Calculated properties

Sc4As3Se (space group Pm-3m)
functional: HSE06
theoretical E_gap: 0.00 eV

CuZn23Mo7TcN32 (space group P1)
functional: r²SCANh
theoretical E_gap: 1.65 eV